Simulation summary

According to WC, the (100) facet of Ga₂InP₃ [C2] (5.9-Å-thick slab) has a surface electron affinity of 4.64 eV. At the r2SCAN meta-GGA level, ordered Ga₀.₅Al₁.₅O₃ [R3̄] (300 K) shows a cubic forces at classical thermal displacements percent of harmonic of 11, a four phonon percent of heat carrying phonons scattering of 3 and a tunnelling percent of conductivity of 4.